## PdRe2O8 (C2/c)
derived from G0W0 from r²SCAN results
calculated least direct gap by G0W0, before the exciton: 3.28 eV